Simulation summary

We ran r²SCAN on Gd4Bi2O9 in P-3m1 and found that its unit cell volume (Z = 1) is 218.7 Å³.

We ran PBEsol on In3Ga4AlP8 in Pm and found that its cell volume (16 atoms) is 352.8 Å³.